Calculated properties

We ran r²SCAN shifted to the HSE06 gap on Cu3PSe2S2 (Pmn21) and found that its calculated onset above band gap is 0.11 eV, its onset of direct absorption at 10 per μm is 2.24 eV, its direct absorption at 589 nm is 7.2 per μm and its efficiency of an ideal solar cell 0.5 μm thick by direct absorption is 27.6 %.